1. Al₁₃Ga₂₃N₃₆ containing magnesium as an impurity: HSE06 level and multiphonon plus radiative capture, with detailed balance DLTS signal peak temperature T_p 174 K